First-principles data

Q: What does r2SCAN meta-GGA give for pyrite iron(II) disulfide (for T = 300 K)?
A: The median mean free path of heat-carrying phonons is 52 nm, the median v$_g$ of heat-carrying phonons is 4.3 km/s and the median relaxation time of heat-carrying phonons is 13 ps.

Task: estimate the LAK result for V$_2$MoO$_8$ (Cmm2) (remark: doubtful: it includes the strain energy of another functional's geometry).
Answer: E$_f$ -2.37 eV per atom

Task: estimate the r²SCAN+rVV10 with HSE06 band edges result for ML WSe$_2$ in contact with NbC(100) (remark: this method failed a lab check: a barrier's change between two contacts, against spectra).
Answer: Schottky barrier height for electrons 0.361 eV and Schottky barrier height for holes 1.39 eV

Q: What does r²SCAN+rVV10 give for C$_{14}$H$_{18}$MgO$_6$ (P2$_1$/c)?
A: The K/G is 1.27, the longitudinal acoustic velocity is 4.27 km/s, the transverse wave speed c$_T$ is 2.65 km/s, the Debye-averaged speed of sound is 2.92 km/s, the θ$_{Debye}$ is 424 K and the κ$_L$,min is 1.3 W/m-K.

Task: estimate the r²SCAN+U and HSE06 result for ordered In$_{0.5}$Ga$_{0.5}$CrO$_3$ (R3).
Answer: maximum e$_{33}$ over all directions 0.78 C/m², longitudinal piezoelectric d constant maximised over direction 4.0 pC/N, max. shear d coefficient 5.7 pC/N, magnitude of the hydrostatic piezoelectric coefficient d$_h$ 1.1 pC/N, maximum longitudinal piezoelectric voltage coefficient g$_{33}$* 31.4 mV m/N and maximum k_t² 1.6 %

Task: estimate the r²SCAN+rVV10 result for Li$_5$BaAg$_2$ (Immm).
Answer: crystallographic density D$_x$ 3.39 g/cc, energy relative to the most stable decomposition products 27 meV atom⁻¹, crystal binding energy relative to isolated atoms 2.16 eV per atom and D(E$_F$) 0.46 per eV per atom

Q: What does HSE06 hybrid DFT give for NaLi$_2$Se$_8$S (Imm2) (remark: doubtful: the cell and its end members may not have kept one structure)?
A: The ΔE$_{mix}$ vs. Imm2 NaLi$_2$Se$_9$ and Imm2 NaLi$_2$S$_9$ is 16.85 meV atom⁻¹.

Task: estimate the r²SCAN shifted to the HSE06 gap result for K$_2$SmYO$_4$ (P2/m).
Answer: index of refraction at 589 nm for light polarized perpendicular to the ab-plane 1.79, refractive index for 589 nm light polarised parallel to the b-axis 1.87 and refractive index n along [100] at λ = 589 nm 1.87

Task: estimate the r²SCAN+rVV10 result for Pt3CTe (P-3).
Answer: computed band gap 0.00 eV

Q: What does BEEF-vdW give for Lu substituting for Sc (next to 6 Ag, 2 Bi and 6 Sc) in Sc6Ag5Bi (C2/m) (1 in 12)?
A: The DOS near E$_F$ (about ±0.4 eV) is 1.066 states/eV per atom.

Task: estimate the r²SCAN+rVV10 result for cubic NbN(100)/cubic Cu$_3$VSe$_4$(110) (remark: this method failed a lab check: work of separation).
Answer: W$_{sep}$ 0.923 J m-2

Task: estimate the r²SCAN+rVV10 result for the interface between Nb(110) and fluorite-structured NiSi$_2$(110) (remark: this method failed its lab check).
Answer: W$_{sep}$ 4.07 J m-2, W$_{adh}$ (upper limit 2 × metal surface energy) 4.07 J m-2 and angle of contact 50 degrees